Calculated properties

Formula & Symmetry & Functional & Result \\
\hline
FrCeS2 & P63/mmc & r2SCAN+rVV10 & V_zz(Fr) -38.7 ×10²¹ V/m²; EFG asymmetry (Fr) 0.00; V_zz(S) 0.30 ×10²¹ V/m²; EFG asymmetry (S) 0.00; S NQCC (absolute value) 0.510 MHz; highest NQR transition frequency for S 0.255 MHz \\
Sr6Sn2Ge & P-62m & r²SCAN & V_zz(Sn) 3.72 ×10²¹ V/m²; EFG asymmetry (Sn) 0.00; V_zz(Ge) -7.04 ×10²¹ V/m²; EFG asymmetry (Ge) 0.00; Ge NQCC (absolute value) 33.4 MHz; highest NQR transition frequency for Ge 5.56 MHz \\
ScHfPt2 intermetallic & No. 63 & r²SCAN & V_zz(Sc) -1.23 ×10²¹ V/m²; EFG asymmetry (Sc) 0.37; Sc NQCC (absolute value) 6.57 MHz; highest NQR transition frequency for Sc 1.39 MHz; V_zz(Hf) 4.23 ×10²¹ V/m² \\
BaYAgS3 & P21/m & r2SCAN+rVV10 & V_zz(Y) 2.79 ×10²¹ V/m²; EFG asymmetry (Y) 0.79 \\
Ca2Rh4PtB4 & Fmmm & r²SCAN & V_zz(Ca) -3.05 ×10²¹ V/m²; EFG asymmetry (Ca) 0.79; Ca NQCC (absolute value) 3.01 MHz; highest NQR transition frequency for Ca 0.602 MHz; V_zz(B) 0.80 ×10²¹ V/m²; EFG asymmetry (B) 0.67 \\
Cs1 Na1 O4 Se1 & No. 173 & r²SCAN & V_zz(Cs) -6.53 ×10²¹ V/m²; EFG asymmetry (Cs) 0.00; Cs NQCC (absolute value) 0.542 MHz; highest NQR transition frequency for Cs 0.116 MHz; V_zz(Na) 0.51 ×10²¹ V/m²; EFG asymmetry (Na) 0.00 \\
silver cobalt titanium sulfide Ag2CoTi2S6 & No. 12 & r²SCAN & V_zz(Ag) -19.7 ×10²¹ V/m²; EFG asymmetry (Ag) 0.09; V_zz(Co) 2.35 ×10²¹ V/m²; EFG asymmetry (Co) 0.52; Co NQCC (absolute value) 23.9 MHz; highest NQR transition frequency for Co 4.97 MHz \\
strontium scandium fluoride Sr2ScF7 & No. 14 & r²SCAN & V_zz(Sc) -1.85 ×10²¹ V/m²; EFG asymmetry (Sc) 0.72; Sc NQCC (absolute value) 9.84 MHz; highest NQR transition frequency for Sc 1.99 MHz \\